Simulation summary

AsSeS (C2/m) by r2SCAN with spin–orbit coupling (remark: The undoped crystal's own electrons and holes change the coefficient by 10 μV/K or more up to 10¹⁹ per cm³ at 600 K and up to 10²⁰ at 900 K, and the second set's often at heavier doping and lower temperature too. Those values, of which some even have their sign reversed, hang on the gap, and on giving electrons and holes the same relaxation time. r2SCAN usually makes a gap too narrow. HSE06 gives these bands a gap of 0.69 eV) → smallest principal value of intrinsic σ/τ at 300 K 0.0039 ×10¹⁸ per Ω m s, smallest principal value of intrinsic σ/τ at 600 K 0.30 ×10¹⁸ per Ω m s, smallest principal value of intrinsic σ/τ at 900 K 1.5 ×10¹⁸ per Ω m s